Computed values

* (101̄0)-oriented Nb₅Ge₃B surface (space group P6₃/mcm): the study of adsorption in HSE06 (starting from r2SCAN's structures) adsorption energy of H by HSE06 -1.05 eV, adsorption energy of N by HSE06 -1.26 eV, adsorption energy of H less that of N by HSE06 0.22 eV
* BeAg₂SnS₄ (space group I4̄2m): GGA-PBEsol elastic constant C33 105.0 GPa, elastic constant C44 28.59 GPa, Poisson's ratio (Hill average) 0.356, longitudinal speed of sound in a polycrystal 4.574 km/s, transverse speed of sound in a polycrystal 2.161 km/s, elastic Debye temperature 264.6 K
* (011)-oriented PbMn₂F₆ surface (space group Pmn2₁): r2SCAN+U surface energy 0.35 J/m²
* KNaThBr₆ (space group P3̄1c): r2SCAN+rVV10 volume 36.4 Å³ per atom
* Th3P4-type Zr₃N₄: r²SCAN field gradient Vzz (Zr) 13.0 ×10²¹ V/m², field gradient's asymmetry (Zr) 0.00, quadrupole coupling size (Zr) 55.1 MHz, highest NQR line (Zr) 16.5 MHz, field gradient Vzz (N) 0.83 ×10²¹ V/m², field gradient's asymmetry (N) 0.00
* ScTiOs2 (space group Fm-3m): GGA-PBEsol formation energy -0.49 eV per atom
* Y2Pd4In3 (space group Cmce): r²SCAN colour CIELAB (L*) 78, colour CIELAB (a*) 4, colour CIELAB (b*) 8, colour CIELAB (C*) 9
* C₂₂H₃₂N₁₂O₁₀Zn (space group P1̄): r2SCAN+rVV10 electrons per atom (filled shells, N 2p) 3.3, band centre from the valence band top (filled shells, N 2p) -4.41 eV, electrons per atom (filled shells, H 1s) 0.6, band centre from the valence band top (filled shells, H 1s) -5.95 eV
* BiCuO₂ (space group P2₁/m): r2SCAN+rVV10 shifted to the HSE06 gap calculated onset above band gap 0.41 eV, onset of direct absorption at 10 per μm 2.92 eV, direct absorption at 589 nm 0.00 per μm, efficiency of an ideal solar cell 0.5 μm thick by direct absorption 13.6 %
* HgGa₄Sb₄Te (space group R3m), tellurium on the antimony site (TeSb), at (0, 0, 0.05), Wyckoff 3a: r2SCAN+rVV10 with HSE06 band edges transition level above valence band (+1/0) 0.57 eV, transition level below conduction band (+1/0) 0.00 eV
* Zr₅NbZn₄ (space group P4/mmm): r²SCAN resistivity times mean free path along worst axis 36.2 ×10⁻¹⁶ Ω m²
* Ca₂Al₂S₂Se₃ (space group P3̄m1): r2SCAN+D3(BJ) hole mass (harmonic mean over directions) 0.680 m_e
* Fr₂NiFeO₄ (space group R3̄): r2SCAN+U shear modulus 27 GPa, Young's modulus 71 GPa
* BaAuSe3 (space group P21/m): r2SCAN+rVV10 wavelength (dip in reflectance) 420 nm, reflectance (dip in reflectance) 23 %
* zircon-type SmAsO₄, conduction electrons: HSE Seebeck coefficient at 300 K (doping 1e+18 per cm³) -392 μV/K, Seebeck coefficient at 300 K (doping 1e+19 per cm³) -202 μV/K, Seebeck coefficient at 300 K (doping 1e+20 per cm³) -63 μV/K
* C₅H₈O₅Zn (space group P2₁/c): r2SCAN+rVV10 shifted to the HSE06 gap refractive index at 589 nm (at 27° from a) 1.55, refractive index at 589 nm (along b) 1.65, refractive index at 589 nm (at 15° from c) 1.66